Computed values

Calculations on a-Al₂₀Si₁₁.₅Hf₉.₄O₃₃.₇N₂₅.₄ with r²SCAN+rVV10 (remark: a learned potential made the glass) yield a ρ of 4.96 g/cc.

With r2SCAN meta-GGA, we obtain for alpha-PbGe₄O₉ a mass density of 5.93 g/cc, an energy relative to competing phases of 23 meV per atom and an atomisation energy per atom of 4.87 eV per atom. When PbGe4O9 (otjisumeite) is measured, the density is 5.77 g/cm³ (single crystal, calculated from X-ray cell).

Calculations on LiAl2SbTe2 in Cmc21 with r²SCAN+rVV10 yield a mass density of 4.11 g/cc, an energy relative to competing phases of 11 meV per atom and an atomisation energy per atom of 3.44 eV per atom.

With r2SCAN meta-GGA, we obtain for CsRbCd₂SbBi in Pma2 (SL with (m, n) = (2, 2)) a mass density of 5.807 g/cc, an average nearest-neighbor distance of 3.257 angstrom, a cell parameter a of 7.065 angstrom, a lattice parameter b of 14.12 angstrom, a c lattice constant of 8.872 angstrom and an average distance between Rb and its 9 nearest neighbours of 3.842 angstrom.

Calculations on K3YSi2O7 in P63/mmc with r2SCAN meta-GGA yield a mass density of 3.05 g/cc, an energy relative to competing phases of -59 meV per atom and an atomisation energy per atom of 5.70 eV per atom.

Calculations on EuTm₂O₄ in Pnma with r2SCAN meta-GGA yield a mass density of 9.51 g/cc and an energy relative to competing phases of 5 meV per atom.

Calculations on V₃Ir in Fm-3m with r2SCAN meta-GGA yield a mass density of 10.71 g/cc, an atomisation energy per atom of 5.76 eV per atom and a N(E_F) of 0.69 per eV per atom.

With r2SCAN meta-GGA, we obtain for Mg₃IrBi in Pmma a mass density of 7.26 g/cc.